Task: estimate the r²SCAN result for Be2Sn2SbP3 (space group C2, monoclinic).
Answer: volume of the unit cell 347.5 Å³, number of formula units Z 2 and volume per atom 21.72 Å³

Task: estimate the HSE06 result for RbCl2F (space group P4/mmm, tetragonal).
Answer: volume of the unit cell 111.7 Å³ and number of atoms in the cell 4

Task: estimate the PBEsol result for Hf5SnN6 (space group C2/m, monoclinic).
Answer: volume of the unit cell (24 atoms) 289.4 Å³

Task: estimate the HSE06 result for Ba2SrCaP2O (space group Cmcm, orthorhombic).
Answer: volume of the unit cell 756.8 Å³ and number of atoms in the cell 28

Task: estimate the optB86b-vdW result for V2GaC (space group R-3m, rhombohedral).
Answer: volume of the unit cell (hexagonal axes) 142.7 Å³ and number of formula units Z 3

Q: What does r²SCAN+rVV10 give for Rb2Ba3RhTa3O13 (space group Cmcm, orthorhombic)?
A: The volume of the unit cell (88 atoms) is 1256 Å³ and the volume per atom is 14.27 Å³.

Q: What does r²SCAN give for ScGaAl (space group P63/mmc)?
A: The volume of the unit cell (6 atoms) is 106.1 Å³ and the volume per atom is 17.68 Å³.

Task: estimate the r²SCAN result for SnTe (space group Pnma, orthorhombic).
Answer: volume of the unit cell (8 atoms) 264.4 Å³ and volume per atom 33.05 Å³

Task: estimate the r²SCAN+rVV10 result for PtBi2Te (space group R-3m, rhombohedral).
Answer: volume of the unit cell (hexagonal axes) 327.1 Å³ and number of atoms in the cell 12

Task: estimate the r²SCAN result for Mg2C3 (space group C2/m, monoclinic).
Answer: volume of the unit cell 108.4 Å³ and number of atoms in the cell 10

Q: What does PET-OMat-S (machine-learned potential) give for brownmillerite-type Ca2Al2O5?
A: The volume of the unit cell (Z = 4) is 418.3 Å³.

Q: What does PET-OMAD-S (machine-learned potential) give for SiMoN2 (space group P4/mmm, tetragonal)?
A: The volume of the unit cell (4 atoms) is 38.25 Å³.